According to r²SCAN+rVV10, CH8N3O4PS (C2/c, monoclinic) has a hull distance of 113 meV per atom, a cohesive energy of 4.10 eV atom⁻¹ and a crystallographic density Dx of 1.84 g/cc.

At the r²SCAN+U+rVV10 level, FeBrCl2 (C2/c) shows a largest site-resolved magnetic moment of 3.91 μ_B and a magnetisation μ0M of 0.00 T.

At the r²SCAN+rVV10 and r²SCAN level, HfSeS (P3m1, trigonal) shows a C11 of 139 GPa, a C12 of 27.0 GPa, a C13 of 8.5 GPa, a C33 of 36.4 GPa, a C44 of 10.4 GPa and a C14 of -3.1 GPa.

According to r²SCAN + SOC, electron carriers in BaSe2F10 (C2/c, monoclinic) has a thermopower S with 1e+18 carriers/cm³ at 900 K of -780 uV/K, a thermopower S with 1e+19 carriers/cm³ at 900 K of -581 uV/K, a thermopower S with 1e+20 carriers/cm³ at 900 K of -383 uV/K and a thermopower S with 1e+21 carriers/cm³ at 900 K of -184 uV/K.

At the r²SCAN+rVV10 level, NbSb2(10-1)/Bi2MgO6(101) (remark: this method failed a lab check: work of separation) shows a work of interfacial separation of 2.97 J/m^2.

At the r²SCAN+U level, K2VH2F8 (P21/c) shows a hull distance of 0.0 meV per atom and a crystallographic density Dx of 2.64 g/cc.

According to r²SCAN, Zn3SeS2 (Cc, monoclinic) has a specific heat at constant volume at 298 K of 0.405 kJ/(kg K).

At the r²SCAN+rVV10 level, ZrNi3(10-11)/B6As(01-12) shows a shortest distance across the interface of 2.01 Å and an interface dipole barrier of 0.00386 eV.

At the r²SCAN+rVV10 level, LaTl3Cl6 (P21/c, monoclinic) shows a hull distance of 65 meV per atom, a cohesive energy of 3.74 eV atom⁻¹, a crystallographic density Dx of 5.00 g/cc and a ΔEf with SOC of -1.774 eV atom⁻¹.

At the r²SCAN level, YRhSn (P-62m) shows a (ρλ)_max (worst transport axis) of 27.7 ×10⁻¹⁶ Ω m².

At the r²SCAN+U level, the CoNa2GeO4(0 1 0) surface (Pc, monoclinic) (O-terminated, with NaCo, O and O beneath) shows a specific surface energy of 0.70 J/m^2.

According to r²SCAN+rVV10, the boron monosulfide(11-20) surface (R3m, rhombohedral) has a specific surface energy of 1.41 J/m^2.